{"compound": "ZnBe2Te3", "space_group": "Cmc2_1", "method": "DFT-HSE06", "complexity factor of the electrons in HSE06": 10.6, "electron mass in HSE06, in the lightest direction [mₑ]": 0.30, "electron mass in HSE06, in the heaviest direction [mₑ]": 1.17, "least vertical distance from the electrons' band to the next, near its edge, in HSE06 [eV]": 0.22, "assured complexity factor of the electrons in HSE06": 2.3, "assured density-of-states mass of the electrons in HSE06 [mₑ]": 0.67}
{"compound": "BaB2S4", "space_group": "Cc", "method": "DFT-HSE06", "complexity factor of the electrons in HSE06": 2.1, "electron mass in HSE06, in the lightest direction [mₑ]": 0.82, "electron mass in HSE06, in the heaviest direction [mₑ]": 2.87, "least vertical distance from the electrons' band to the next, near its edge, in HSE06 [eV]": 0.56, "assured complexity factor of the electrons in HSE06": 2.1, "assured density-of-states mass of the electrons in HSE06 [mₑ]": 2.18}